Within r²SCAN+U shifted to the HSE06 gap, Ca5Cr3O13 in P1 is found to have an index of refraction at 589 nm along a principal axis tilted 14° from b of 1.95, a principal refractive index at 589 nm (14° from a) of 1.97 and a refractive index at 589 nm at 39° to the c axis of 2.07.